With r²SCAN with spin–orbit coupling, we obtain for HgCd4S5 (space group R3m) (remark: The undoped crystal's own electrons and holes change the coefficient by 10 μV/K or more up to 10¹⁸ per cm³ at 900 K, and the second set's often at heavier doping and lower temperature too. Those values hang on the gap, and on giving electrons and holes the same relaxation time. r2SCAN usually makes a gap too narrow. HSE06 gives these bands a gap of 1.54 eV) a undoped Seebeck coefficient (600 K) of -624 μV/K and a undoped Seebeck coefficient (900 K) of -412 μV/K. Calculations on LiSrN (space group P42/mmc) with r²SCAN with spin–orbit coupling (remark: The undoped crystal's own electrons and holes change the coefficient by 10 μV/K or more up to 10¹⁸ per cm³ at 600 K and up to 10¹⁹ at 900 K, and the second set's often at heavier doping and lower temperature too. Those values, of which some even have their sign reversed, hang on the gap, and on giving electrons and holes the same relaxation time. r2SCAN usually makes a gap too narrow. HSE06 gives these bands a gap of 1.14 eV) yield a undoped Seebeck coefficient (a, 600 K) of -462 μV/K, a undoped Seebeck coefficient (a, 900 K) of -329 μV/K, a undoped Seebeck coefficient (c, 600 K) of -322 μV/K and a undoped Seebeck coefficient (c, 900 K) of -235 μV/K. Calculations on monoclinic Ag2BiScS4 (space group P2/m) with HSE06 with spin–orbit coupling yield a undoped Seebeck coefficient (600 K) of 247 μV/K and a undoped Seebeck coefficient (900 K) of 218 μV/K. Calculations on Ca3SnTe4 (space group P4/mmm) with r²SCAN with spin–orbit coupling (remark: The undoped crystal's own electrons and holes change the coefficient by 10 μV/K or more up to 10¹⁸ per cm³ at 900 K, and the second set's often at heavier doping and lower temperature too. Those values hang on the gap, and on giving electrons and holes the same relaxation time. r2SCAN usually makes a gap too narrow. HSE06 gives these bands a gap of 0.86 eV) yield a undoped Seebeck coefficient (600 K) of 91 μV/K and a undoped Seebeck coefficient (900 K) of 37 μV/K. With r²SCAN with spin–orbit coupling, we obtain for monoclinic Zn4(P2S6)3 (space group C2/m) a undoped Seebeck coefficient (900 K) of 354 μV/K. Calculations on La2AuAs2O (space group C2/m) with HSE06 with spin–orbit coupling yield a undoped Seebeck coefficient (third, 300 K) of -231 μV/K, a undoped Seebeck coefficient (third, 600 K) of -229 μV/K and a undoped Seebeck coefficient (third, 900 K) of -235 μV/K. With HSE06 with spin–orbit coupling, we obtain for cubic Ag3Sn2Ge3P6 (space group I-43m) a undoped Seebeck coefficient (300 K) of -340 μV/K, a undoped Seebeck coefficient (600 K) of -145 μV/K and a undoped Seebeck coefficient (900 K) of -85 μV/K. Calculations on BiInAl2S6 (space group C2/c) with r²SCAN with spin–orbit coupling yield a undoped Seebeck coefficient (best conducting, 900 K) of -212 μV/K, a undoped Seebeck coefficient (second, 900 K) of -257 μV/K and a undoped Seebeck coefficient (third, 900 K) of -78 μV/K. With r²SCAN with spin–orbit coupling, we obtain for orthorhombic Cu3TaSe2S2 (space group Cmm2) a undoped Seebeck coefficient (900 K) of 147 μV/K. With r²SCAN with spin–orbit coupling, we obtain for ZrS2 (space group P63mc) (remark: The undoped crystal's own electrons and holes change the coefficient by 10 μV/K or more up to 10¹⁸ per cm³ at 900 K, and the second set's often at heavier doping and lower temperature too. Those values hang on the gap, and on giving electrons and holes the same relaxation time. r2SCAN usually makes a gap too narrow. HSE06 gives these bands a gap of 1.77 eV) a undoped Seebeck coefficient (a, 600 K) of -748 μV/K, a undoped Seebeck coefficient (a, 900 K) of -458 μV/K, a undoped Seebeck coefficient (c, 600 K) of 1153 μV/K and a undoped Seebeck coefficient (c, 900 K) of 810 μV/K. Calculations on HfGeTe (space group P4/nmm) with r²SCAN with spin–orbit coupling (remark: The undoped crystal's own electrons and holes change the coefficient by 10 μV/K or more up to 10²¹ per cm³ at 300 K, up to 10²¹ at 600 K and up to 10²¹ at 900 K, and the second set's often at heavier doping and lower temperature too. Those values, of which some even have their sign reversed, hang on the overlap, and on giving electrons and holes the same relaxation time. r2SCAN can close a real gap. HSE06 gives these bands no gap) yield a undoped Seebeck coefficient (a, 300 K) of -3 μV/K, a undoped Seebeck coefficient (a, 600 K) of -4 μV/K, a undoped Seebeck coefficient (a, 900 K) of 0 μV/K, a undoped Seebeck coefficient (c, 300 K) of -13 μV/K, a undoped Seebeck coefficient (c, 600 K) of -24 μV/K and a undoped Seebeck coefficient (c, 900 K) of -27 μV/K. Calculations on CaSb2Te4 (space group R-3m) with HSE06 with spin–orbit coupling yield a undoped Seebeck coefficient (a, 300 K) of -349 μV/K, a undoped Seebeck coefficient (a, 600 K) of -191 μV/K, a undoped Seebeck coefficient (a, 900 K) of -132 μV/K, a undoped Seebeck coefficient (c, 300 K) of 206 μV/K, a undoped Seebeck coefficient (c, 600 K) of 97 μV/K and a undoped Seebeck coefficient (c, 900 K) of 63 μV/K. With r²SCAN with spin–orbit coupling, we obtain for tetragonal Sr8Sb4OF2 (space group I4/mmm) a undoped Seebeck coefficient (a, 600 K) of -168 μV/K, a undoped Seebeck coefficient (a, 900 K) of -126 μV/K, a undoped Seebeck coefficient (c, 600 K) of -969 μV/K and a undoped Seebeck coefficient (c, 900 K) of -646 μV/K. Calculations on monoclinic CuBeGaSe3 (space group Cm) with r²SCAN with spin–orbit coupling (remark: The undoped crystal's own electrons and holes change the coefficient by 10 μV/K or more up to 10¹⁸ per cm³ at 900 K, and the second set's often at heavier doping and lower temperature too. Those values hang on the gap, and on giving electrons and holes the same relaxation time. r2SCAN usually makes a gap too narrow. HSE06 gives these bands a gap of 1.78 eV) yield a undoped Seebeck coefficient (600 K) of -495 μV/K and a undoped Seebeck coefficient (900 K) of -341 μV/K.